r2SCAN+rVV10 predicts that tetragonal Cs5AgBr4 (cesium silver bromide) (I4/mmm) has an energy offset between the first and second valence bands of 2.56 eV.

r2SCAN+rVV10 predicts that monoclinic Cs4AuBr2Cl (P2/m) has an energy offset between the first and second valence bands of 0.91 eV.

r2SCAN meta-GGA predicts that Ba3MgNb2O9 (P-3m1) has an energy offset between the first and second valence bands of 0.00 eV.

r2SCAN+rVV10 predicts that rhombohedral LaAgPoS (R-3m) has an energy offset between the first and second valence bands of 0.00 eV.

r2SCAN+rVV10 predicts that KLaMgBr6 (P-31c) has an energy offset between the first and second valence bands of 0.00 eV.

r2SCAN+rVV10 gives C13H18BF4NO2 (P21) an energy offset between the first and second valence bands of 0.00 eV.

r2SCAN+rVV10 predicts that tetragonal Tl4PbTe3 (thallium lead telluride) (I4/mcm) has an energy offset between the first and second valence bands of 0.66 eV.

r2SCAN meta-GGA gives monoclinic PbTiO3 (lead titanium oxide) (P21/m) an energy offset between the first and second valence bands of 0.67 eV.

r2SCAN+rVV10 predicts that In2ZrS3 (P21/m) has an energy offset between the first and second valence bands of 1.10 eV.

r2SCAN+rVV10 gives Cs2TlLaO4 (I-4) an energy offset between the first and second valence bands of 0.17 eV.

r2SCAN meta-GGA predicts that orthorhombic AuScSnSeS2 (Cmcm) has an energy offset between the first and second valence bands of 0.15 eV.

r2SCAN+rVV10 predicts that Sr2Mg2Bi3 (C2/m) has an energy offset between the first and second valence bands of 0.14 eV.

r2SCAN+rVV10 gives Rb2TiI2Cl4 (I4/mmm) an energy offset between the first and second valence bands of 0.00 eV.

r2SCAN+rVV10 predicts that cubic K2SnCl6 (Fm-3m) has an energy offset between the first and second valence bands of 0.00 eV.

r2SCAN+rVV10 predicts that orthorhombic CsRb2LiO2 (cesium rubidium lithium oxide) (Pnnm) has an energy offset between the first and second valence bands of 0.00 eV.

r2SCAN meta-GGA gives monoclinic Ca3MoO6 (calcium molybdenum oxide) (P21/c) an energy offset between the first and second valence bands of 0.00 eV.